With rev-vdW-DF2, we obtain for Si₄C₃Ge [P3m1, no. 156] a unit cell volume of 107.1 Å³ and a number of atoms in the cell of 8.